DFT results

Ba3ZrTa2O9 (P4/mmm, no. 123), chlorine substitutional on oxygen (Cl_O) (site 2 of 4), 1 in 18; MS-PBEl; substitution energy 4.80 eV
rhombohedral Sb2Te3, at 300 K; r2SCAN+rVV10; median free path (heat carriers) 14 nm; median speed (heat carriers) 1.5 km/s; median lifetime (heat carriers) 9.8 ps